FeCo3Ga4 (Im-3m) by PBEsol -> total magnetic moment 0.00 μB per formula unit
hexagonal SnAuSm (P6₃mc) by r²SCAN (remark: 4f moments left out) -> total magnetic moment 0.00 μB per formula unit
orthorhombic HgNi₄Fe₃ (Pmmm) by WC (remark: another spin order may be lower) -> total magnetic moment 10.26 μB per formula unit
orthorhombic Sn₂PdY (Cmcm) by r²SCAN -> total magnetic moment 0.00 μB per formula unit
orthorhombic CrFr₃F₇ (Pbam) by r²SCAN+U -> total magnetic moment 2.00 μB per formula unit
Sr4CuCrO6 (Cmcm) by r²SCAN -> total magnetic moment 0.00 μB per formula unit
monoclinic Ru₂CuNi₂Co₂ (Pm) by r²SCAN (remark: another spin order may be lower) -> total magnetic moment 6.71 μB per formula unit
LiCuF4 (Cmmm) by HSE06 -> total magnetic moment 0.00 μB per formula unit
Fe5Ni6Ga (Immm) by r²SCAN -> total magnetic moment 18.21 μB per formula unit
rhombohedral Bi₆InMg₈ (R3̄) by r²SCAN+rVV10 -> total magnetic moment 0.00 μB per formula unit
monoclinic V₂MnO₆ (C2/c) by r²SCAN+U -> total magnetic moment 5.00 μB per formula unit
trigonal CrAl₂La₃O₉ (P3̄m1) by r²SCAN+U -> total magnetic moment 0.00 μB per formula unit
tetragonal MgSiB₂ (P4₂/mmc) by r²SCAN -> total magnetic moment 0.00 μB per formula unit
TiO2 (Fd-3m) by HSE06 -> total magnetic moment 0.00 μB per formula unit
tetragonal CrK₂F₆ (I4/mmm) by r²SCAN+rVV10 (remark: the magnetic order is undecided) -> total magnetic moment 2.00 μB per formula unit
orthorhombic HgTeO₂F₂ (Cmcm) by r²SCAN -> total magnetic moment 0.00 μB per formula unit